r2SCAN+U gives clinopyroxene CaNiGe₂O₆ (600 K) a 50% quantile of the κ_L-weighted phonon frequency distribution of 71 cm-1 and a 90% quantile of the κ_L-weighted phonon frequency distribution of 218 cm-1.
r2SCAN+rVV10 gives YPS₄ in P1̄ (600 K) a 50% quantile of the κ_L-weighted phonon frequency distribution of 38 cm-1 and a 90% quantile of the κ_L-weighted phonon frequency distribution of 132 cm-1.
r2SCAN meta-GGA gives CeCuH₄ in Ama2 (300 K) a 50% quantile of the κ_L-weighted phonon frequency distribution of 70 cm-1 and a 90% quantile of the κ_L-weighted phonon frequency distribution of 118 cm-1.
r2SCAN meta-GGA predicts that RhPSe in P2₁3 (300 K) has a 50% quantile of the κ_L-weighted phonon frequency distribution of 92 cm-1 and a 90% quantile of the κ_L-weighted phonon frequency distribution of 158 cm-1.
r2SCAN meta-GGA gives Ba₂(C₃O₃N₃)(OCN) in P1̄ (300 K) a 50% quantile of the κ_L-weighted phonon frequency distribution of 39 cm-1.
r2SCAN meta-GGA predicts that CdAl2SeS3 in P1 (at 300 K) has a 50% quantile of the κ_L-weighted phonon frequency distribution of 32 cm-1 and a 90% quantile of the κ_L-weighted phonon frequency distribution of 69 cm-1.
r2SCAN meta-GGA gives ordered Mg₂Ge₀.₅Si₀.₅ in P4/mmm (300 K) a 50% quantile of the κ_L-weighted phonon frequency distribution of 89 cm-1 and a 90% quantile of the κ_L-weighted phonon frequency distribution of 215 cm-1.
r2SCAN meta-GGA gives Ca5Si2O8(SO4) in Pnma (at 300 K) a 90% quantile of the κ_L-weighted phonon frequency distribution of 344 cm-1.
r2SCAN meta-GGA predicts that ZrPdSn in F4̄3m (600 K) has a 50% quantile of the κ_L-weighted phonon frequency distribution of 74 cm-1 and a 90% quantile of the κ_L-weighted phonon frequency distribution of 151 cm-1.
r2SCAN+U predicts that GdFeO3-type SmTiO₃ (300 K) has a 50% quantile of the κ_L-weighted phonon frequency distribution of 62 cm-1 and a 90% quantile of the κ_L-weighted phonon frequency distribution of 259 cm-1.
r2SCAN meta-GGA predicts that GaCr₃TiSe₈ in R3m (600 K) has a 50% quantile of the κ_L-weighted phonon frequency distribution of 41 cm-1 and a 90% quantile of the κ_L-weighted phonon frequency distribution of 76 cm-1.
r2SCAN meta-GGA predicts that Ba₃Zn₅In₂O₁₁ in F4̄3m (300 K) has a 50% quantile of the κ_L-weighted phonon frequency distribution of 43 cm-1 and a 90% quantile of the κ_L-weighted phonon frequency distribution of 86 cm-1.
r2SCAN meta-GGA predicts that Sr₄Cu₂O₇ in P2₁/c (300 K) has a 50% quantile of the κ_L-weighted phonon frequency distribution of 62 cm-1 and a 90% quantile of the κ_L-weighted phonon frequency distribution of 146 cm-1.
r2SCAN meta-GGA predicts that Sm2Ta2O7Cl2 in C2/m (at 300 K) has a 50% quantile of the κ_L-weighted phonon frequency distribution of 64 cm-1 and a 90% quantile of the κ_L-weighted phonon frequency distribution of 239 cm-1.
r2SCAN+U gives Fe₂Pt₂O₇ in Fd3̄m (300 K) a 50% quantile of the κ_L-weighted phonon frequency distribution of 56 cm-1 and a 90% quantile of the κ_L-weighted phonon frequency distribution of 148 cm-1.
r2SCAN+U predicts that TlMnF₄ in C2/c (300 K) has a 50% quantile of the κ_L-weighted phonon frequency distribution of 59 cm-1 and a 90% quantile of the κ_L-weighted phonon frequency distribution of 523 cm-1.